[DFT-r2SCAN] MgBaAsH (#156): magnetic moment = 0.00 μ_B/atom
[DFT-r2SCAN] MnNb₂B₂ (#127): magnetic moment = 0.00 μ_B/atom
[rev-vdW-DF2] Zn₂NaAs₂ (#139): theoretical density = 4.85 g cm⁻³, density of states at the Fermi energy = 0.36 per eV per atom
[rev-vdW-DF2] SnSb₂Te₄ (#166), sheet, 1-layer slab (remark: doubtful): cleavage energy E_cl = 0.36 J m⁻²
[DFT-r2SCAN] Ti₂CaSrO₆ (#123): theoretical E_g (direct) = 2.389 eV
[r²SCAN+rVV10] NaMoO₆I (#18): theoretical density = 4.56 g cm⁻³, formation energy with respect to competing phases = 21 meV/atom, cohesive energy of the solid = 4.33 eV/atom
[DFT-PBE] alpha-Ti, at 10 GPa: average DOS within approximately ±0.2 eV of the Fermi level = 1.006 states/eV per atom, Fermi-surface average of v_F = 2.703 10⁵ m/s
[r²SCAN+U] Mn₃LiO₆ (#12): volume = 10.7 Å3/atom
[r²SCAN+rVV10] WThN₃ (#221): theoretical density = 12.20 g cm⁻³, formation energy with respect to competing phases = 84 meV/atom, cohesive energy of the solid = 7.12 eV/atom, density of states at the Fermi energy = 0.214 per eV per atom
[DFT-r2SCAN] In₉HgNi₂ (#191): volume = 23.3 Å3/atom
[DFT-r2SCAN] HfLi₄Te₂I₄ (#10): volume = 29.1 Å3/atom
[DFT-r2SCAN] AlLuO₃ (#62): theoretical E_gap = 6.78 eV
[DFT-r2SCAN] BePtSi (#129): volume = 14.3 Å3/atom
[r²SCAN, from the Fermi surface] LuReC2 (P63/mmc): mean plasma frequency = 2.57 eV
[DFT-r2SCAN] CuNa₂KO₂ (#107), at 4 GPa: dilatation ΔV/V = -10.07 %
[WC] GaBP₂ (#115) (remark: doubtful: it includes the strain energy of another functional's geometry): mixing enthalpy with respect to F-43m BP and F-43m GaP = 219.6 meV/atom